Calculated properties

HSE06+BSE run on rhombohedral Cu3NbSe3Te in R3m finished: binding energy of the lowest zero-momentum exciton = 0.335 eV
DFT (r2SCAN) run on rhombohedral BaRh2Zn(11-20) surface in R-3m, 8.8 Å slab finished: surface energy = 1.1 J m-2
PBE0 run on monoclinic HfO2 in P2_1/c, Li-Ba pair (Li_{i}–Ba_{Hf}) (remark: at or just beyond a band edge in HSE06) finished: (1-/3-) thermodynamic transition level above the valence band edge = 6.09 eV, (1-/3-) thermodynamic transition level below the conduction band edge = 0.35 eV
DFT (r2SCAN) run on orthorhombic GdH8Pu2 in Immm finished: Drude plasma frequency = 1.04 eV, root-mean-square Fermi velocity = 1.14 ×10⁵ m/s, resistivity–mean free path product (ρλ) = 60.4 ×10⁻¹⁶ Ω m², lowest Drude plasma frequency = 0.09 eV, largest intraband plasma frequency = 1.38 eV, resistivity × MFP along the best axis = 38.6 ×10⁻¹⁶ Ω m²
DFT (r2SCAN) run on Ta3NbW in C2/m finished: C44 = 67.6 GPa, C55 = 67.4 GPa, C66 = 62.4 GPa, C15 = 5.5 GPa, C25 = -7.7 GPa, C35 = 3.7 GPa
DFT (r2SCAN) run on Pt7Zn in Fm-3m finished: electric field gradient V_zz at Zn = 0.00 ×10²¹ V/m²
DFT (r2SCAN) run on Ag2PtO4 in C2/m finished: volume scaling exponent of the magnetic moment = -0.04, bulk modulus B = 67.8 GPa
r²SCAN + SOC run on InAlP2 in P-4m2 finished: undoped electrical conductivity over relaxation time at 900 K = 7.1e-05 ×10¹⁸ per Ω m s